Computed values

r²SCAN predicts that Cu₂TaO₃ (space group P2, #3) has a net moment per formula unit of 0.00 μB. r2SCAN+rVV10 predicts that Mg₂NiH₄ (space group C2/c, #15) has a total moment μ_tot of 0.00 μB per formula unit. PBEsol gives LaZr₂N₃ (space group Immm, #71) a magnetic moment of 0.00 μB/formula unit. r²SCAN predicts that NpCl₃ (space group P6₃/m, #176) (remark: other calculations of this phase find no net moment) has a magnetic moment per formula unit of 4.0 μB. r²SCAN gives Y₂Ni₁₂P₇ (space group P6̄, #174) a net magnetic moment of 0.00 μB per formula unit. vdW-DF-cx predicts that Co2NiCu (space group P21/m) (remark: another spin order may be lower) has a total spin moment of 3.61 μB/formula unit. r2SCAN+rVV10 predicts that Sc2Au2Tl (space group P4/mbm) has a net magnetic moment per f.u. of 0.00 μB. r²SCAN gives Cu2SnSiCl12 (space group P-1) (remark: another spin order may be lower) a net magnetic moment of 2.00 μB per formula unit. r2SCAN+U predicts that LiFeP₂O₇ (space group P2₁, #4) has a total spin moment of 0.00 μB/formula unit. rev-vdW-DF2 gives CrRu₃Al₂ (space group Cmmm, #65) a total magnetic moment of 0.83 μB/formula unit. r²SCAN gives Y₃Ni₂Be₂Si₄ (space group Immm, #71) a magnetic moment of 0.00 μB/formula unit. r2SCAN+rVV10 predicts that NaTl2ScF6 (space group Fm-3m) has a magnetic moment of 0.00 μB per formula unit. PBE predicts that TaCoIr₄ (space group Amm2, #38) has a magnetic moment of 1.17 μB per formula unit. LDA gives Np2Pd2In (space group P4/mbm) (remark: not the ground state) a net magnetic moment per f.u. of 7.54 μB. mBEEF gives BaFeSeO₆ (space group P312, #149) (remark: another spin order may be lower) a magnetic moment per formula unit of 2.00 μB. N12 predicts that EuCl3 (space group P63/m) has a magnetic moment of 6.0 μB/formula unit. r²SCAN predicts that CaHf2S4 (space group C2/m) has a total magnetic moment of 0.00 μB/formula unit. HSE06 predicts that Nd₂Cu₂Cd (space group Cmmm, #65) (remark: other calculations of this phase find no net moment) has a net magnetic moment of 7.05 μB per formula unit. r2SCAN+rVV10 gives La₂Th₃ (space group Immm, #71) a net moment per formula unit of 0.00 μB. r²SCAN predicts that NaCoSi₂O₆ (space group C2/c, #15) has a magnetic moment per formula unit of 0.00 μB. r²SCAN gives Co₈Si₃Ge (space group Pm3̄m, #221) (remark: doubtful; another spin order may be lower) a total magnetic moment of 4.53 μB per formula unit. PBEsol gives CoSi (space group Pnma, #62) a magnetic moment of 0.14 μB per formula unit. PBE predicts that LuPt (space group Cmcm, #63) has a magnetic moment of 0.00 μB/formula unit. r2SCAN+rVV10 gives Pt₃RhO₅ (space group P2/m, #10) a total magnetic moment of 0.24 μB/formula unit.